First-principles data

With DFT (r2SCAN), we obtain for LaCo2Cu [R3m] a lanthanum electric field gradient (Vzz) of -14.3 ×10²¹ V/m², a lanthanum electric field gradient (EFG) asymmetry parameter of 0.00, a magnitude of CQ(La) of 71.4 MHz, a maximum lanthanum nuclear quadrupole resonance (NQR) frequency of 15.3 MHz, a copper electric field gradient (Vzz) of 6.17 ×10²¹ V/m² and a copper electric field gradient (EFG) asymmetry parameter of 0.00.
Calculations on Rb4NaPu3O12 [C2/m] with r2SCAN+U yield an E_hull of 0.0 meV per atom and a crystallographic density Dx of 6.63 g/cc.
With r2SCAN+U, we obtain for CsMn2V2O7Cl [Pma2] a cesium electric field gradient (Vzz) of 3.85 ×10²¹ V/m², a cesium electric field gradient (EFG) asymmetry parameter of 0.87, a magnitude of CQ(Cs) of 0.319 MHz, a maximum cesium nuclear quadrupole resonance (NQR) frequency of 0.063 MHz, a vanadium electric field gradient (Vzz) of 2.49 ×10²¹ V/m² and a vanadium electric field gradient (EFG) asymmetry parameter of 0.38.
Calculations on Zr4GeP2 [Cmcm] with DFT (r2SCAN) yield a germanium electric field gradient (Vzz) of 7.68 ×10²¹ V/m², a germanium electric field gradient (EFG) asymmetry parameter of 0.66, a magnitude of CQ(Ge) of 36.4 MHz, a maximum germanium nuclear quadrupole resonance (NQR) frequency of 5.84 MHz, a phosphorus electric field gradient (Vzz) of -1.88 ×10²¹ V/m² and a phosphorus electric field gradient (EFG) asymmetry parameter of 0.33.
Calculations on Y4AlGe4 [C2/m] with DFT (r2SCAN) yield a 44 component of the elastic stiffness tensor in Voigt notation of 73.4 GPa, a 55 component of the elastic stiffness tensor in Voigt notation of 35.1 GPa, a 66 component of the elastic stiffness tensor in Voigt notation of 59.5 GPa, a 15 component of the elastic stiffness tensor in Voigt notation of -0.7 GPa, a 25 component of the elastic stiffness tensor in Voigt notation of -1.7 GPa and a 35 component of the elastic stiffness tensor in Voigt notation of 19.0 GPa.
Calculations on MnF2 [P4/nbm] with HSE06+SOC yield a largest single-site spin moment (m_max) of 4.667 μB and a largest single-atom μ_orb (magnitude) of 0.000 μB. In experiments on MnF2 (rutile, P42/mnm), the ordered moment is 5 μB (for Mn).
With DFT (r2SCAN), we obtain for TiTaNbW [F-43m] an ε″ (interband, 0.5 eV) of 133, an ε″ (interband, 0.75 eV) of 56, an ε″ (interband, 1 eV) of 25, an ε″ (interband, 1.25 eV) of 14, an ε″ (interband, 1.5 eV) of 13 and an ε″ (interband, 2 eV) of 15.
Calculations on C20H20Cl2N4PtS4 [P-1] with r2SCAN+rVV10 yield a volume per atom of 11.7 A^3/atom.
Calculations on Bi2V3S6 [P63/mcm] with DFT (r2SCAN) yield a maximum spin moment within an atomic sphere of 1.00 μB.
Calculations on Mg2Zn4SbAs3 [Cm] with DFT (r2SCAN) (remark: doubtful: it includes the strain energy of another functional's geometry) yield an enthalpy of formation of -0.35 eV/atom.
Calculations on Cs3AuSeS [R3c] with r2SCAN+D3(BJ) (remark: without LO-TO splitting) yield a highest-frequency Γ mode without LO–TO splitting of 334 cm⁻¹.
Calculations on the (001) surface of X2-Lu2SiO5 [C2/c] (ending in Lu over O, from the bulk band edges) with hybrid DFT (HSE06) yield a surface electron affinity of -0.25 eV.
Calculations on RhNi2Zn3 [P4/mmm] with DFT (PBEsol) yield a lowest zone-center optical phonon frequency (negative if imaginary) of 119.6 cm⁻¹.
Calculations on CrCu5 [C2/m] with optB88-vdW yield a calculated band gap of 0.00 eV.
Calculations on Co3Mn on amorphous ZrO2 with DFT (r2SCAN) (remark: a learned potential made the glass; this method failed a lab check: effective work function on HfO₂) yield a WF_eff of 4.342 eV.
With DFT (r2SCAN), we obtain for Ti8Ni3Ag [P4/mmm] a maximum ρλ over the transport axes of 27.3 ×10⁻¹⁶ Ω m².